DFT results

BaP4Te2 [Pnma, #62] by r2SCAN+rVV10 with HSE06 band edges => n type limit below conduction band 0.14 eV
walstromite (Ca2BaSi3O9) by r2SCAN with HSE06 band edges (remark: only lower bounds) => n type limit below conduction band 1.02 eV
Bi2Se3 [C2/m] by r2SCAN+rVV10 with HSE06 band edges => n type limit below conduction band -0.18 eV